formula & symmetry & functional & result \\
\hline
monoclinic AlB6N4P3 & #8 & PBEsol & unit cell volume 241.5 Å³; number of formula units Z 2 \\
rhombohedral MoTi2NbN4 & #160 & PBEsol & unit cell volume (hexagonal axes, Z = 3) 233.7 Å³ \\